compound  symmetry  theory  remark  result
LiMnIn₄Se₈  No. 160  r2SCAN+rVV10  -  energy above the hull (EAH) 27 meV/atom; cohesive energy per atom 3.44 eV/atom; Fermi-level density of states 0.21 per eV per atom; band value of the electronic specific heat coefficient 7.0 mJ/(mol K²); density ρ 5.51 g/cm3
Hf–Si–O glass (19.7 at.% Hf, 13.7 at.% Si and 66.7 at.% O)  -  r2SCAN+rVV10  a learned potential made the glass  vibrational entropy at 300 K 2.15 k_B per atom; zero-point energy 82.3 meV/atom
TiMo₅  No. 65  DFT-r2SCAN  -  energy above the hull (EAH) 0.0 meV/atom; cohesive energy per atom 5.59 eV/atom; Fermi-level density of states 0.43 per eV per atom; band value of the electronic specific heat coefficient 6.12 mJ/(mol K²); density ρ 9.37 g/cm3
K₆InSn₂  No. 166  DFT-r2SCAN  -  energy above the hull (EAH) 0.0 meV/atom; cohesive energy per atom 1.78 eV/atom; Fermi-level density of states 0.36 per eV per atom; band value of the electronic specific heat coefficient 7.56 mJ/(mol K²); density ρ 2.51 g/cm3; formation energy with SOC -0.223 eV/atom
Ca₅Zn₄In  No. 123  DFT-r2SCAN  -  energy above the hull (EAH) 46 meV/atom; cohesive energy per atom 2.17 eV/atom; Fermi-level density of states 0.59 per eV per atom; band value of the electronic specific heat coefficient 13.9 mJ/(mol K²); density ρ 3.81 g/cm3
CuMnCr₄Se₈  No. 216  DFT-r2SCAN  -  vibrational entropy at 50 K 42 J/(mol K); vibrational entropy at 100 K 148 J/(mol K); vibrational entropy at 200 K 332 J/(mol K); vibrational entropy at 298 K 459 J/(mol K); vibrational entropy at 600 K 694 J/(mol K); vibrational entropy at 1000 K 872 J/(mol K)
orthorhombic BaCu₂Se₂  -  r2SCAN, harmonic, at constant volume  -  isochoric heat capacity at 298 K from r2SCAN harmonic lattice dynamics 121.0 J/(mol K)
ScYN₂  No. 10  DFT-PBEsol  -  lowest Γ-point phonon frequency excluding acoustic modes (imaginary reported as negative) 125.4 cm-1; isotropically averaged linear thermal expansion coefficient (TEC) at 300 K 9.221 10⁻⁶/K; mode-averaged Grüneisen parameter at T = 300 K 1.970; constant-pressure heat capacity at 300 K 81.60 J/(mol K); S at 298.15 K 75.84 J/(mol K)